Computed values

Within r²SCAN+rVV10, Sr2CaBi2 (P-3m1) (at 300 K) is found to have a phonon frequency below which 50% of the heat is carried of 29 1/cm and a phonon frequency below which 90% of the heat is carried of 117 1/cm.
Within r2SCAN meta-GGA, the (001) surface of Ba6Ag2N (P21/c) (ending in 2 Ba over N, 2 Ba, Ba, 2 Ag, Ba and 2 Ba) is found to have a work function of 2.33 eV.
Ag3HfTi2 (#123) was studied in DFT (PBEsol), where its volume per atom equals 17.1 Å³/atom.
Within r²SCAN+rVV10, C12H16Cl2O3S (#2) is found to have an electron effective mass along an axis tilted 11 degrees from [110] of 1.8 m_0, a m_e* at 20° from a of 3.3 m_0 and an electron m* at 13° relative to the a–b plane normal of 7.1 m_0.
Co3Fe2Pt (#99) was studied in HSE06 hybrid DFT (remark: doubtful: the cell isn't fully relaxed), where its ΔE_f equals -0.30 eV atom⁻¹.
the junction between SrTiO3 and KTaO3 grown on KTaO3(001) was studied in a dielectric-dependent hybrid + SOC, where its valence band offset E_v(SrTiO3) − E_v(KTaO3) equals 0.402 eV, its calculated band gap of SrTiO3 equals 3.371 eV and its calculated band gap of KTaO3 equals 3.775 eV.
NbW8 (#139) was studied in r2SCAN meta-GGA, where its bare plasma frequency ω_pl equals 6.64 eV, its RMS Fermi velocity equals 8.66 ×10⁵ m/s, its λ × ρ_0 equals 10.2 ×10⁻¹⁶ Ω m², its minimum plasma frequency equals 6.50 eV, its highest plasma frequency ω_p in any direction equals 6.92 eV and its resistivity × MFP along the best axis equals 9.27 ×10⁻¹⁶ Ω m².
AgMg3Zn8 (#160) was studied in r2SCAN meta-GGA, where its elastic tensor component C11 equals 148 GPa, its elastic tensor component C12 equals 54.5 GPa, its elastic tensor component C13 equals 41.7 GPa, its elastic tensor component C33 equals 159 GPa, its elastic tensor component C44 equals 40.0 GPa and its elastic tensor component C14 equals -12.5 GPa.